Q: What does r2SCAN give for CaAu2Ga5 in Immm?
A: The hull distance is 80 meV/atom, the cohesive energy Ec is 3.25 eV per atom, the density of states at the Fermi energy is 0.33 per eV per atom, the γ_bare is 6.16 mJ/(mol K²), the ρ_calc is 8.50 g/cm^3 and the formation energy per atom including spin-orbit coupling is -0.369 eV per atom.